Computed values

| compound | space group | functional | remark | net moment [μB/formula unit] |
|---|---|---|---|---|
| Pt3AgO4 | Pm-3n | r2SCAN | the magnetic order is undecided | 0.00 |
| Zr4AlS8 | F-43m | r2SCAN | - | 0.00 |
| Al6Ga3Co2Ca | P6/mmm | PBE | - | 0.00 |
| NbGe | Immm | r2SCAN | - | 0.00 |
| YLaO2I2 | P4mm | r2SCAN+rVV10 | - | 0.00 |
| CuNi3 | C2/m | PBEsol | - | 1.51 |
| VMnBa3O7 | I4mm | PBE+U | another spin order may be lower | 4.00 |
| Sr2OsRuFe2Si4 | C222 | HSE06 | not the ground state | 5.13 |
| RuCs4O4 | I4/m | HISS | not the ground state | 2.00 |
| CoCuAl | Imma | r2SCAN | another spin order may be lower | 1.12 |
| Na2SiTeO6 | P-1 | r2SCAN | - | 0.00 |
| Fe3HoB2 | P6/mmm | r2SCAN+rVV10 | 4f moments left out | 0.00 |
| CsH | Cmcm | r2SCAN+rVV10 | - | 0.00 |
| Pd6MnNiS8 | P2/m | optB88-vdW | another spin order may be lower | 3.69 |
| PuKF4 | P4/mmm | r2SCAN | - | 0.00 |
| Rb2ZnGeTe4 | I-42m | r2SCAN+rVV10 | - | 0.00 |
| HoO2H | R3m | r2SCAN+rVV10 | 4f moments left out | 0.00 |
| Cs24Cr7O28As | P1 | HSE06 | the magnetic order is undecided | 3.0 |
| Ni2CoH | P-3m1 | r2SCAN | - | 2.8 |
| AgCo | P-6m2 | PBE | another spin order may be lower | 1.71 |
| Al2KBr8 | P-1 | r2SCAN+rVV10 | - | 0.00 |
| W23Si44Bi8As2 | Pmmm | r2SCAN | - | 0.00 |
| VTiO4 | Cmmm | r2SCAN+U | - | 0.00 |
| InMgF6 | Fm-3m | r2SCAN | - | 1.00 |